First-principles data

| crystal | symmetry | theory | Kurtz–Perry effective second-harmonic generation coefficient dKP [pm/V] | max. d_SHG (all polarizations parallel) [pm/V] | nonlinear optical Miller delta δM [pm/V] |
|---|---|---|---|---|---|
| ordered Mg₀.₂₅Cd₀.₂₅Zn₀.₅Te | I-42m, No. 121 | r²SCAN | 33.1 | 45.3 | 0.161 |